Computed values

Compound & Functional & Work of separation [J/m²] & Shortest distance across [Å] & Interface dipole [eV] \\
\hline
K₃P(0001) on KI(110) & r²SCAN+rVV10 & 0.319 & 3.14 & -0.101 \\
Pnma BaI2(100) on Fm-3m NaF(100) & r²SCAN+rVV10 & 0.135 & 3.19 & 0.410 \\